Computed values

Calculations on CoThI6 in R-3 with r2SCAN+U+rVV10 yield a unit cell volume (hexagonal axes) of 924.2 Å³ and a number of atoms in the cell of 24.
Calculations on Ca2 Mg1 O4 Sr1 in Cmmm, No. 65 with r2SCAN meta-GGA yield a unit cell volume (16 atoms) of 214.9 Å³.
With r2SCAN meta-GGA, we obtain for BaMnNb4O8 in P4/m a unit cell volume (14 atoms) of 176.1 Å³.
Calculations on Au4 Cu9 Sr1 in I4/mcm, No. 140 with r2SCAN meta-GGA yield a unit cell volume (Z = 4) of 863.0 Å³.